Ti3PtBe8 (R3m) was studied in r²SCAN, where its unit cell volume (hexagonal axes, 36 atoms) equals 380.9 Å³.